Calculated properties

Q: What does r²SCAN give for Sn2Ge3Si3 [R3m]?
A: The conventional cell volume (hexagonal axes, 24 atoms) is 590.8 Å³.

Q: What does r²SCAN give for cubic potassium thallium bromide (K₃TlBr₄) [Pm3̄m]?
A: The conventional cell volume (Z = 1) is 291.3 Å³.

Q: What does rVV10+U give for trigonal uranous-uranic oxide [P3̄1m]?
A: The conventional cell volume is 156.2 Å³, the number of atoms in the cell is 11 and the volume per atom is 14.20 Å³.

Q: What does r²SCAN give for tetragonal iron cobalt silicide (Fe₃Co₂Si₂) [P4̄m2]?
A: The conventional cell volume (Z = 1) is 82.18 Å³.